| Formula | Space group | Theory | Result |
|---|---|---|---|
| MgPt$_{6}$Al | P4/mmm | MACE-MPA-0 (machine-learned potential) | unit-cell volume (Z = 1) 122.4 Å³ |
| Cd(BF$_{4}$)F | C2/c | r2SCAN | unit-cell volume 399.3 Å³; number of atoms in the cell 28 |
| Co2Cu | I4/mcm | PET-OMat-S (machine-learned potential) | unit-cell volume (Z = 4) 142.1 Å³ |
| ordered MgIn$_{2}$Se$_{0.5}$S$_{3.5}$ | Cm | r2SCAN+rVV10 | unit-cell volume (28 atoms) 628.0 Å³ |
| ThWB2 | Pnma | r2SCAN | unit-cell volume 227.8 Å³; number of atoms in the cell 16 |
| Ga$_{2}$Al$_{2}$Bi$_{3}$Sb | C2 | r2SCAN+rVV10 | unit-cell volume (Z = 2) 495.4 Å³ |
| D022 tantalum trialuminide | - | r2SCAN | unit-cell volume 125.0 Å³; number of formula units Z 2 |
| AgCu2Sn | Pmm2 | PBE | unit-cell volume (Z = 2) 132.4 Å³ |